DFT results

DFT-PBEsol run on Ga4AlAs2Sb3 [Cm] (remark: doubtful: the gap is so narrow that the bands may be inverted) finished: orientationally averaged effective hole mass (harmonic average) = 0.055 m₀
DFT-r2SCAN run on Li3NbV2Co3Al3 [Imm2] (remark: doubtful) finished: orientationally averaged effective hole mass (harmonic average) = 0.426 m₀
vdW-DF-cx run on LiICl2 [P63/mmc] finished: orientationally averaged effective hole mass (harmonic average) = 0.872 m₀
DFT-HSE06 run on AgHg2BS4 [I-4] (remark: doubtful) finished: orientationally averaged effective hole mass (harmonic average) = 0.327 m₀